When PuCa<sub>3</sub>S<sub>4</sub> in P4/mmm is calculated with DFT (r2SCAN), the 6d-projected electron count per Pu site in the occupied bands is 2.1, the 5f-projected electron count per Pu site in the occupied bands is 5.6, the mean energy of the filled plutonium 5f states measured from the Fermi level is -0.75 eV, the 3p-projected electron count per S site in the occupied bands is 5.1 and the mean energy of the filled sulfur 3p states measured from the Fermi level is -4.31 eV.

We ran r2SCAN+rVV10 on stannite Cu2HgGeTe4 in I-42m and found that its E<sub>form</sub> is -0.12 eV/atom.

We ran a photovoltaic cell's simulation (drift-diffusion, with HSE06's gap and AMSET on r2SCAN's bands) on InZn<sub>2</sub>AgTe<sub>4</sub> in I-4 (light: sun, lifetime: 1, gap: HSE06, bands: semilocal) and found that its photovoltaic efficiency η in sunlight is 15.4 %, its open-circuit voltage (V<sub>OC</sub>) in sunlight is 0.54 V, its short-circuit current density J<sub>sc</sub> normalized to solar irradiance is 394 mA/W and its FF under sunlight is 73 %.

When GaInZn<sub>2</sub>O<sub>5</sub> in Cm is calculated with DFT (r2SCAN), the elastic tensor component C<sub>44</sub> is 61.7 GPa, the elastic tensor component C<sub>55</sub> is 60.3 GPa, the elastic tensor component C<sub>66</sub> is 54.2 GPa, the elastic tensor component C<sub>15</sub> is 0.6 GPa, the elastic tensor component C<sub>25</sub> is 0.4 GPa and the elastic tensor component C<sub>35</sub> is 0.7 GPa.

We ran hybrid DFT (HSE06) on Cd<sub>12</sub>Na<sub>2</sub>Se<sub>2</sub>S<sub>13</sub> in P1 and found that its calculated bandgap energy is 1.31 eV.

When SmTbBr3 in C2/m is calculated with hybrid DFT (HSE06) (remark: 4f levels left out), the calculated bandgap energy is 1.13 eV.

When PtCoGe<sub>2</sub> in P2<sub>1</sub>/m is calculated with hybrid DFT (HSE06), the density of states N(E) averaged over approximately E<sub>F</sub> ± 0.4 eV is 0.143 states/eV per atom.

We ran r2SCAN+rVV10 on NbTi<sub>3</sub>Se<sub>8</sub> in R-3m and found that its mean imaginary part of the interband dielectric function from 800 to 2500 nm is 13.

We ran r2SCAN+rVV10 on RbPdUS3 in Cmcm and found that its convex hull distance ΔE<sub>hull</sub> is 0.0 meV atom⁻¹, its cohesive energy of the solid is 4.86 eV/atom, its crystallographic density D<sub>x</sub> is 6.03 g/cm³ and its formation energy E<sub>f</sub> calculated with spin–orbit coupling (SOC) is -1.452 eV/atom.

When BaSnTeO6 in P312 is calculated with DFT (r2SCAN), the bandgap pressure coefficient α<sub>P</sub> is 45.8 meV/GPa, the calculated dE_g/d ln V is -3.95 eV, the calculated change in the smallest direct energy gap per unit volumetric strain is -4.15 eV and the bulk modulus B is 86.4 GPa.

We ran DFT (LDA) on W<sub>2</sub>NiCoAs<sub>4</sub> in P-3m1 and found that its density of states N(E) averaged over approximately E<sub>F</sub> ± 0.2 eV is 0.356 states/eV per atom.

When PaAgBa<sub>2</sub>S<sub>5</sub> in Cmc2<sub>1</sub> is calculated with r2SCAN+rVV10, the average Bader volume of Ag is 21.0 Å^3, the average Bader volume of Ba is 26.4 Å^3, the average Bader volume of Pa is 19.0 Å^3 and the average Bader volume of S is 28.9 Å^3.

We ran optB88-vdW on α-PbAlO<sub>4</sub>B and found that its elastic stiffness c33 is 155 GPa, its elastic stiffness c44 is 88.2 GPa and its elastic stiffness c66 is 54.6 GPa.

When AuGe<sub>12</sub>Si<sub>16</sub>P<sub>3</sub> in P1 is calculated with DFT (r2SCAN), the elastic tensor component C<sub>45</sub> is 11.4 GPa, the elastic tensor component C<sub>46</sub> is -5.1 GPa and the elastic tensor component C<sub>56</sub> is -1.7 GPa.

When Ga<sub>3</sub>Co in P4<sub>2</sub>/mnm is calculated with MS2, the net magnetization is 0.00 μB/atom.

When BaTiO<sub>3</sub> (110) (P4mm) grown on AlWO<sub>4</sub> (20-1) (C2/m) is calculated with r2SCAN+rVV10, the work of separation (WoS) is 0.696 J m-2, the closest atomic contact across the interface is 1.83 angstrom and the interface dipole is -1.06 eV.

We ran hybrid DFT (HSE06) on Cr<sub>i</sub> in Si<sub>2</sub>ON<sub>2</sub> in Cmc2<sub>1</sub> (remark: further charges may be stable) and found that its ZPL position for electron capture by a center of charge +2 is 4.47 eV, its structural relaxation energy after a defect of charge +2 captures an electron is 1.48 eV, its avg. phonon energy (e⁻ capture at q = +2) is 64 meV, its lower bound on the Huang–Rhys factor S for electron capture in charge state +2 is 23.2, its classical electron capture barrier for charge state +2 is 1.52 eV and its luminescence peak if a centre of charge +2 captures an electron radiatively is 3.00 eV.

When CrScSr<sub>3</sub>O<sub>6</sub> in R-3c is calculated with r2SCAN+U shifted to the HSE06 gap, the direct-transition absorption onset at α = 1 × 10⁴ cm⁻¹ is 4.66 eV, the calculated onset–gap separation (E<sub>onset</sub> − E<sub>gap</sub>) is 0.01 eV, the direct-transition absorption onset at α = 10 × 10⁴ cm⁻¹ is 4.73 eV, the direct absorption coefficient at 589 nm is 0.00 per μm and the ideal solar cell efficiency for a 0.5 μm thick absorber with direct absorption only is 0.0 %.

We ran r2SCAN+rVV10 on Hg<sub>2</sub>GeSe<sub>4</sub> (001) (I-4) grown on GaAs (110) (F-43m), coincidence cell 2 and found that its work of separation (WoS) is 0.398 J m-2, its closest atomic contact across the interface is 2.41 angstrom and its interface dipole is -0.564 eV.

We ran DFT (r2SCAN) on Pt5SnP in P4/mmm and found that its 3p-projected electron count per P site in the occupied bands is 3.5 and its mean energy of the filled phosphorus 3p states measured from the Fermi level is -6.80 eV.

We ran r2SCAN+rVV10 on C<sub>20</sub>H<sub>18</sub>N<sub>4</sub> in P-1 and found that its elastic tensor component C<sub>24</sub> is 13.6 GPa, its elastic tensor component C<sub>25</sub> is 3.9 GPa, its elastic tensor component C<sub>26</sub> is 4.1 GPa, its elastic tensor component C<sub>34</sub> is 6.2 GPa, its elastic tensor component C<sub>35</sub> is 3.4 GPa and its elastic tensor component C<sub>36</sub> is 2.6 GPa.

When Ba<sub>2</sub>ZnO<sub>3</sub> (001) (C2/c) grown on BaCu<sub>2</sub>O<sub>2</sub> (101) (I4<sub>1</sub>/amd) is calculated with r2SCAN+rVV10, the work of separation (WoS) is 1.72 J m-2, the closest atomic contact across the interface is 1.91 angstrom and the interface dipole is 0.696 eV.

When Zr<sub>5</sub>BN<sub>4</sub> in I4/m is calculated with DFT (r2SCAN), the bare plasma frequency ω<sub>pl</sub> is 5.61 eV, the √⟨v_F²⟩ is 7.76 ×10⁵ m/s, the bulk resistivity × electron mean free path is 12.7 ×10⁻¹⁶ Ω m², the min. plasma freq. is 5.16 eV, the largest principal plasma frequency is 6.42 eV and the best-axis ρλ is 9.83 ×10⁻¹⁶ Ω m².

When TaVRuAl in F-43m is calculated with DFT (r2SCAN), the μ<sub>0M</sub> is 0.58 T and the degree of spin polarisation at the Fermi energy is -22 %.

When Bi<sub>4</sub>Se<sub>3</sub> (0001) (R-3m) grown on MgPdF<sub>6</sub> (0001) (R-3) is calculated with r2SCAN+rVV10 (remark: this method failed a lab check: work of separation), the work of separation (WoS) is 0.49 J m-2.

When BaGaGe in P-6m2 is calculated with DFT (r2SCAN), the average partial charge on barium by Bader partitioning is 1.19 e, the average partial charge on gallium by Bader partitioning is -0.29 e and the average partial charge on germanium by Bader partitioning is -0.89 e.

We ran r2SCAN+rVV10 on C<sub>2</sub>H<sub>6</sub>N<sub>6</sub>O<sub>2</sub> in Cc and found that its E<sub>form</sub> is -0.19 eV/atom.

When Cu<sub>4</sub>Ni<sub>15</sub>V in P4/mmm is calculated with DFT (r2SCAN), the DOS at the Fermi level is 0.80 per eV per atom.

When HfZr2Ag in P4/mmm is calculated with DFT (PBEsol), the E<sub>form</sub> is -0.10 eV/atom.

We ran r2SCAN+rVV10 on In<sub>4</sub>Tl<sub>3</sub>NaI<sub>8</sub> in R-3m and found that its average Bader volume of Na is 11.1 Å^3, its average Bader volume of Tl is 33.2 Å^3, its average Bader volume of In is 32.4 Å^3 and its average Bader volume of I is 51.0 Å^3.

When a random alloy of BiSbTe3 in R-3m is calculated with hybrid DFT (HSE06), the calculated band gap bowing parameter is 0.12 eV.

When Lu<sub>3</sub>LaO<sub>4</sub>F<sub>4</sub> in Imm2 is calculated with DFT (r2SCAN), the wavenumber of the lowest-lying optical phonon at the Brillouin zone centre (negative if imaginary) is 24.11 1/cm, the average ε<sub>∞</sub> is 3.499 and the n<sub>avg</sub> (long-wavelength limit, mean over directions) is 1.871.